First-principles data

With r2SCAN, we obtain for monoclinic Ca2Rh2Bi (space group C2/c, #15) a ρ_calc of 7.24 g/cm3, a cohesive energy of 4.07 eV/atom and a Fermi-level density of states of 0.31 per eV per atom.

With r2SCAN, we obtain for ScCoGe (space group P-62m) a ρ_calc of 6.26 g/cm3, a formation energy with respect to competing phases of 10 meV atom⁻¹ and a Fermi-level density of states of 0.29 per eV per atom.

Calculations on Na4TiS4 (space group P42/nmc) (no spin) with r2SCAN+rVV10 yield a ρ_calc of 2.20 g/cm3 and a cohesive energy of 3.86 eV/atom.

With HSE06, we obtain for a two-dimensional crystal of rhombohedral antimony telluride (space group R-3m, #166) (2 layers thick) a valence band maximum below the vacuum level of 4.8 eV.